DFT results

1. C₁₂H₁₂CdN₁₂ (P1̄): r2SCAN+rVV10 EFG Vzz (Cd) -7.00 ×10²¹ V/m², (Vxx − Vyy)/Vzz at the Cd site 0.59
2. Ag₂O₅Si₂ (Pbcn): r²SCAN EFG Vzz (Ag) -8.80 ×10²¹ V/m², (Vxx − Vyy)/Vzz at the Ag site 0.55, EFG Vzz (Si) -2.35 ×10²¹ V/m², (Vxx − Vyy)/Vzz at the Si site 0.18
3. intermetallic Sr₅Zn₂Sn₅ (C2/m): r²SCAN EFG Vzz (Zn) 9.23 ×10²¹ V/m², (Vxx − Vyy)/Vzz at the Zn site 0.05, Zn quadrupolar coupling constant CQ (absolute value) 27.2 MHz, highest ν_NQR(Zn) 8.16 MHz
4. intermetallic LaHfPt₂Al (I4̄m2): r²SCAN EFG Vzz (La) 12.0 ×10²¹ V/m², (Vxx − Vyy)/Vzz at the La site 0.00, La quadrupolar coupling constant CQ (absolute value) 59.9 MHz, highest ν_NQR(La) 12.8 MHz, (Vxx − Vyy)/Vzz at the Hf site 0.00
5. lithium silver calcium bromide (LiAgCaBr₄) (Imma): r2SCAN+rVV10 EFG Vzz (Li) 0.039 ×10²¹ V/m², (Vxx − Vyy)/Vzz at the Li site 0.22, Li quadrupolar coupling constant CQ (absolute value) 0.038 MHz, highest ν_NQR(Li) 0.019 MHz, EFG Vzz (Ag) -5.93 ×10²¹ V/m², (Vxx − Vyy)/Vzz at the Ag site 0.40
6. NiO₆TeZn₂ (C2/c): r2SCAN+U EFG Vzz (Zn) 4.99 ×10²¹ V/m², (Vxx − Vyy)/Vzz at the Zn site 0.65, Zn quadrupolar coupling constant CQ (absolute value) 14.7 MHz, highest ν_NQR(Zn) 4.12 MHz, EFG Vzz (Ni) -0.39 ×10²¹ V/m², (Vxx − Vyy)/Vzz at the Ni site 0.66
7. thallium lead yttrium fluoride (TlPbYF₆) (P4₂nm): r²SCAN EFG Vzz (Tl) -8.52 ×10²¹ V/m², (Vxx − Vyy)/Vzz at the Tl site 0.94, EFG Vzz (Pb) 8.02 ×10²¹ V/m², (Vxx − Vyy)/Vzz at the Pb site 0.10, EFG Vzz (Y) -4.21 ×10²¹ V/m², (Vxx − Vyy)/Vzz at the Y site 0.35
8. chromium vanadium oxide (CrV₃O₈) (Cm): r2SCAN+U EFG Vzz (Cr) 3.20 ×10²¹ V/m², (Vxx − Vyy)/Vzz at the Cr site 0.59, Cr quadrupolar coupling constant CQ (absolute value) 11.6 MHz, highest ν_NQR(Cr) 6.13 MHz
9. intermetallic NbRhPtCu (I4̄m2): r²SCAN EFG Vzz (Nb) -2.25 ×10²¹ V/m², (Vxx − Vyy)/Vzz at the Nb site 0.00, Nb quadrupolar coupling constant CQ (absolute value) 17.4 MHz, highest ν_NQR(Nb) 2.90 MHz, (Vxx − Vyy)/Vzz at the Rh site 0.00
10. yttrium cobalt silicide (YCo₄Si₂) (P4₂/mnm): r²SCAN EFG Vzz (Si) -0.96 ×10²¹ V/m², (Vxx − Vyy)/Vzz at the Si site 0.32
11. Br₅CuGeK₂ (Cmc2₁): r2SCAN+rVV10 EFG Vzz (Cu) 9.04 ×10²¹ V/m², (Vxx − Vyy)/Vzz at the Cu site 0.12, Cu quadrupolar coupling constant CQ (absolute value) 48.1 MHz, highest ν_NQR(Cu) 24.1 MHz, EFG Vzz (Ge) -3.84 ×10²¹ V/m², (Vxx − Vyy)/Vzz at the Ge site 0.23
12. intermetallic LaNiSn (P6̄2m): r²SCAN EFG Vzz (La) 4.77 ×10²¹ V/m², (Vxx − Vyy)/Vzz at the La site 0.60, La quadrupolar coupling constant CQ (absolute value) 23.8 MHz, highest ν_NQR(La) 4.90 MHz, EFG Vzz (Sn) 9.03 ×10²¹ V/m², (Vxx − Vyy)/Vzz at the Sn site 0.02
13. Y10Sn3As3 (P-62m): r²SCAN EFG Vzz (Sn) 9.41 ×10²¹ V/m², (Vxx − Vyy)/Vzz at the Sn site 0.10, EFG Vzz (As) 4.59 ×10²¹ V/m², (Vxx − Vyy)/Vzz at the As site 0.17, As quadrupolar coupling constant CQ (absolute value) 34.5 MHz, highest ν_NQR(As) 17.4 MHz
14. lithium silver lanthanum bromide (Li₂AgLaBr₆) (R3): r2SCAN+rVV10 EFG Vzz (Ag) 2.41 ×10²¹ V/m², (Vxx − Vyy)/Vzz at the Ag site 0.00, EFG Vzz (La) 3.83 ×10²¹ V/m², (Vxx − Vyy)/Vzz at the La site 0.00, La quadrupolar coupling constant CQ (absolute value) 19.1 MHz, highest ν_NQR(La) 4.09 MHz
15. chalcopyrite CuGaS₂: r²SCAN EFG Vzz (Cu) 0.84 ×10²¹ V/m², (Vxx − Vyy)/Vzz at the Cu site 0.00, Cu quadrupolar coupling constant CQ (absolute value) 4.44 MHz, highest ν_NQR(Cu) 2.22 MHz, EFG Vzz (Ga) -0.43 ×10²¹ V/m², (Vxx − Vyy)/Vzz at the Ga site 0.00
16. intermetallic SrNi₃Sn₂ (C2/m): r²SCAN EFG Vzz (Sr) -5.90 ×10²¹ V/m², (Vxx − Vyy)/Vzz at the Sr site 0.31, Sr quadrupolar coupling constant CQ (absolute value) 43.5 MHz, highest ν_NQR(Sr) 7.19 MHz
17. NaBa3SbS6 (R-3c): r2SCAN+rVV10 EFG Vzz (S) 14.1 ×10²¹ V/m², (Vxx − Vyy)/Vzz at the S site 0.10, S quadrupolar coupling constant CQ (absolute value) 23.6 MHz, highest ν_NQR(S) 11.8 MHz
18. intermetallic BaPd₂Al (R3̄m): r²SCAN EFG Vzz (Ba) -17.0 ×10²¹ V/m², (Vxx − Vyy)/Vzz at the Ba site 0.00, Ba quadrupolar coupling constant CQ (absolute value) 96.8 MHz, highest ν_NQR(Ba) 48.4 MHz, EFG Vzz (Pd) 7.13 ×10²¹ V/m², (Vxx − Vyy)/Vzz at the Pd site 0.00
19. B₂Ba₂MgO₆ (R3̄m): r²SCAN EFG Vzz (O) -6.61 ×10²¹ V/m², (Vxx − Vyy)/Vzz at the O site 0.67, O quadrupolar coupling constant CQ (absolute value) 4.09 MHz, highest ν_NQR(O) 1.14 MHz
20. lithium barium copper arsenide (LiBaCuAs₂) (I4̄m2): r²SCAN EFG Vzz (Li) 0.00 ×10²¹ V/m², EFG Vzz (Ba) 3.28 ×10²¹ V/m², (Vxx − Vyy)/Vzz at the Ba site 0.00, Ba quadrupolar coupling constant CQ (absolute value) 18.7 MHz, highest ν_NQR(Ba) 9.34 MHz, EFG Vzz (Cu) 0.48 ×10²¹ V/m²
21. platinum copper germanide (Pt₂CuGe) (Fmmm): r²SCAN EFG Vzz (Cu) -5.07 ×10²¹ V/m², (Vxx − Vyy)/Vzz at the Cu site 0.20, Cu quadrupolar coupling constant CQ (absolute value) 27.0 MHz, highest ν_NQR(Cu) 13.6 MHz, EFG Vzz (Ge) -0.75 ×10²¹ V/m², (Vxx − Vyy)/Vzz at the Ge site 0.83
22. La2Pt2Ag (P4/mbm): r²SCAN EFG Vzz (La) -5.35 ×10²¹ V/m², (Vxx − Vyy)/Vzz at the La site 0.81, La quadrupolar coupling constant CQ (absolute value) 26.6 MHz, highest ν_NQR(La) 5.31 MHz, EFG Vzz (Ag) 9.01 ×10²¹ V/m², (Vxx − Vyy)/Vzz at the Ag site 0.00
23. RbCmCl₄ (P1̄): r2SCAN+rVV10 EFG Vzz (Rb) -2.49 ×10²¹ V/m², (Vxx − Vyy)/Vzz at the Rb site 0.66, Rb quadrupolar coupling constant CQ (absolute value) 8.03 MHz, highest ν_NQR(Rb) 4.30 MHz
24. intermetallic FeNiPt₂ (P4/mmm): r²SCAN EFG Vzz (Fe) 2.02 ×10²¹ V/m², (Vxx − Vyy)/Vzz at the Fe site 0.00, (Vxx − Vyy)/Vzz at the Ni site 0.00